DFT results

Q: What does PBE0 give for KLiPbF6 in P-31c?
A: The magnetic moment is 0.00 μB/formula unit.

Task: estimate the r2SCAN+rVV10 result for MgCdTe₂ in I-42d.
Answer: magnetic moment 0.00 μB/formula unit

Q: What does optB88-vdW give for Hf₂TiAu₉ in P-3m1 (remark: another spin order may be lower)?
A: The magnetic moment is 1.96 μB/formula unit.

Q: What does r2SCAN give for Sr2CaSn6N6 in R-3?
A: The magnetic moment is 0.00 μB/formula unit.